Fe₄O₄(P₂O₇) (C2, no. 5) was studied in DFT-PBE, where its unit cell volume (34 atoms) equals 588.9 Å³.